We ran r²SCAN+U on Sr3CoPtO6 [No. 15] (remark: has imaginary modes) and found that its most imaginary phonon frequency is -94 cm-1 and its highest phonon frequency is 641 cm-1.
We ran r²SCAN+rVV10 on elpasolite Cs2NaYBr6 [No. 225] (remark: has imaginary modes) and found that its most imaginary phonon frequency is -13 cm-1, its highest phonon frequency is 237 cm-1 and its highest longitudinal phonon frequency at gamma is 237 cm-1.
When BiCu2AlSe4 [No. 121] is calculated with r²SCAN+rVV10 (remark: has imaginary modes), the most imaginary phonon frequency is -42 cm-1, the highest phonon frequency is 391 cm-1 and the highest longitudinal phonon frequency at gamma is 368 cm-1.
We ran r²SCAN+rVV10 on Sn2As2Te5 [No. 164] (remark: has imaginary modes) and found that its most imaginary phonon frequency is -55 cm-1.
We ran r²SCAN+U on MnV2(PO4)3 [No. 15] (remark: has imaginary modes) and found that its most imaginary phonon frequency is -146 cm-1.
When La3TiO6 [No. 36] is calculated with r²SCAN+U (remark: has imaginary modes), the most imaginary phonon frequency is -81 cm-1, the highest phonon frequency is 631 cm-1 and the highest longitudinal phonon frequency at gamma is 631 cm-1.
When NiCrTeO6 [P-31c] is calculated with r²SCAN+U (remark: has imaginary modes), the most imaginary phonon frequency is -393 cm-1.
When caesium pyrosulfate [No. 15] is calculated with DFT (r2SCAN) (remark: has imaginary modes), the most imaginary phonon frequency is -22 cm-1, the highest phonon frequency is 1324 cm-1 and the highest longitudinal phonon frequency at gamma is 1324 cm-1.
When ZnMn4F10 [No. 166] is calculated with r²SCAN+U (remark: has imaginary modes), the most imaginary phonon frequency is -118 cm-1, the highest phonon frequency is 447 cm-1 and the highest longitudinal phonon frequency at gamma is 438 cm-1.
We ran DFT (r2SCAN) on pyrochlore Cu2Hg2SF6 (remark: has imaginary modes) and found that its most imaginary phonon frequency is -592 cm-1.
We ran DFT (r2SCAN) on TlBaVO4 [Pnma] (remark: has imaginary modes) and found that its most imaginary phonon frequency is -21 cm-1, its highest phonon frequency is 879 cm-1 and its highest longitudinal phonon frequency at gamma is 879 cm-1.
When GeVF4 [No. 31] is calculated with r²SCAN+U (remark: has imaginary modes), the most imaginary phonon frequency is -54 cm-1, the highest phonon frequency is 537 cm-1 and the highest longitudinal phonon frequency at gamma is 536 cm-1.
When RbCu2Br3 [No. 63] is calculated with r²SCAN+rVV10 (remark: has imaginary modes), the most imaginary phonon frequency is -11 cm-1, the highest phonon frequency is 222 cm-1 and the highest longitudinal phonon frequency at gamma is 222 cm-1.
We ran DFT (r2SCAN) on YBi2IrO8 [No. 65] (remark: has imaginary modes) and found that its most imaginary phonon frequency is -54 cm-1.
When cubic perovskite CsCaBr3 [Pm-3m] is calculated with r²SCAN+rVV10 (remark: has imaginary modes), the most imaginary phonon frequency is -21 cm-1, the highest phonon frequency is 258 cm-1 and the highest longitudinal phonon frequency at gamma is 258 cm-1.
We ran DFT (r2SCAN) on Mo3Al2C [No. 213] (remark: has imaginary modes) and found that its most imaginary phonon frequency is -64 cm-1 and its highest phonon frequency is 673 cm-1.
We ran DFT (r2SCAN) on BaZr(PO4)2 [P-3m1] (remark: has imaginary modes) and found that its most imaginary phonon frequency is -58 cm-1, its highest phonon frequency is 1211 cm-1 and its highest longitudinal phonon frequency at gamma is 1210 cm-1.
When Y2GeWO8 [No. 82] is calculated with DFT (r2SCAN) (remark: has imaginary modes), the most imaginary phonon frequency is -64 cm-1 and the highest phonon frequency is 913 cm-1.
When BaLaGaS4 [No. 11] is calculated with r²SCAN+rVV10 (remark: has imaginary modes), the most imaginary phonon frequency is -55 cm-1, the highest phonon frequency is 396 cm-1 and the highest longitudinal phonon frequency at gamma is 396 cm-1.
We ran DFT (r2SCAN) on orthorhombic perovskite yttrium indate (remark: has imaginary modes) and found that its most imaginary phonon frequency is -30 cm-1, its highest phonon frequency is 663 cm-1 and its highest longitudinal phonon frequency at gamma is 663 cm-1.
When Ba3Zn2(BO3)3F [No. 62] is calculated with DFT (r2SCAN) (remark: has imaginary modes), the most imaginary phonon frequency is -19 cm-1, the highest phonon frequency is 1375 cm-1 and the highest longitudinal phonon frequency at gamma is 1375 cm-1.
We ran r²SCAN+rVV10 on W2MoSe6 [No. 187] (remark: has imaginary modes) and found that its most imaginary phonon frequency is -9 cm-1 and its highest phonon frequency is 355 cm-1.
We ran r²SCAN+U on cubic double perovskite Sr2CrTaO6 (remark: has imaginary modes) and found that its most imaginary phonon frequency is -92 cm-1 and its highest phonon frequency is 869 cm-1.
When RbMnBr3 [P63/mmc] is calculated with r²SCAN+U+rVV10 (remark: has imaginary modes), the most imaginary phonon frequency is -13 cm-1 and the highest phonon frequency is 230 cm-1.